Simulation summary

Task: estimate the DFT-PBEsol result for Ti6InBi in Amm2.
Answer: total magnetic moment per formula unit 0.00 μ_B